Simulation summary

crystal  symmetry  theory  C_V,m at 50 K [J/(mol K)]  C_V,m at 100 K [J/(mol K)]  C_V,m at 200 K [J/(mol K)]  C_V,m at 298 K [J/(mol K)]  C_V,m at 600 K [J/(mol K)]  C_V,m at 1000 K [J/(mol K)]
MgHg3Te4  I-42m  r2SCAN+rVV10  111.2  160.8  187.2  193.6  198.4  199.2